{"formula": "Li₂CuAs", "sg": "P6₃/mmc", "xc": "r²SCAN", "cell volume V (8 atoms) [Å³]": 118.4}
{"formula": "Zr₅NbN₆", "sg": "P6̄m2", "xc": "r²SCAN+SOC", "unit cell volume (12 atoms) [Å³]": 141.5}